First-principles data

compound & space group & functional & remark & ΔH$_{mix}$ relative to TiS$_{2}$ (Fd-3m) and ZrS$_{2}$ (Fd-3m) [meV per atom] \\
\hline
rhombohedral ordered Zr$_{0.25}$Ti$_{0.75}$S$_{2}$ & R-3m, No. 166 & LDA & doubtful: the cell and its end members may not have kept one structure & 11.13 \\